{"compound": "Ba2SeH2", "space_group": "I4/mmm", "method": "DFT (PBEsol)", "conventional cell volume [Å³]": 231.6, "number of formula units Z": 2, "volume per atom [Å³]": 23.16}
{"compound": "Rh6HfSb", "space_group": "P4/mmm", "method": "r2SCAN meta-GGA", "conventional cell volume (Z = 1) [Å³]": 120.6, "volume per atom [Å³]": 15.07}
{"compound": "Zn2ZrTiO6", "space_group": "R3", "method": "rigid-ion Morse (force field)", "unit cell volume (hexagonal axes) [Å³]": 324.2, "number of atoms in the cell": 30}
{"compound": "Pd2Mn", "space_group": "Cmcm", "method": "DFT (PBEsol)", "remark": "not the ground state", "cell volume [Å³]": 173.2, "number of atoms in the cell": 12}
{"compound": "omeiite (OsAs2)", "space_group": "Pnnm", "method": "r2SCAN+rVV10", "conventional cell volume (6 atoms) [Å³]": 101.5, "volume per atom [Å³]": 16.91}
{"compound": "InAl3Mg2Te8", "space_group": "Pm", "method": "DFT (PBEsol)", "unit cell volume [Å³]": 454.8, "number of atoms in the cell": 14}
{"compound": "Mg2SrP2", "space_group": "I4/mmm", "method": "HSE03", "volume of the unit cell [Å³]": 225.7, "number of atoms in the cell": 10}
{"compound": "Ta5Ag3", "space_group": "Cmm2", "method": "r2SCAN meta-GGA", "cell volume V [Å³]": 283.2, "number of formula units Z": 2, "volume per atom [Å³]": 17.70}